strontium zinc niobate (space group P-3m1) by DFT (r2SCAN) => work of adhesion at the interface with Pd(001) calculated with the r2SCAN functional 1.32 J m⁻²